{"formula": "Cd2Sn2Sb3P", "sg": "C2", "xc": "HSE06 hybrid DFT", "remark": "k-mesh untested", "300 K lattice thermal conductivity (LTC) along a from the Peierls–Boltzmann equation using HSE06 [W m-1 K-1]": 4.75, "phononic thermal conductivity κph parallel to the crystallographic b axis at 300 K from the BTE at the HSE06 level [W m-1 K-1]": 5.05, "c-axis κl at T = 300 K obtained by solving the BTE at the HSE06 level [W m-1 K-1]": 4.75, "directionally averaged lattice thermal conductivity κL of the isotopically pure crystal at 300 K from the HSE06 phonon BTE [W m-1 K-1]": 4.95, "maximum directional lattice thermal conductivity κ_lat at T = 300 K (BTE with HSE06 force constants) [W m-1 K-1]": 5.05}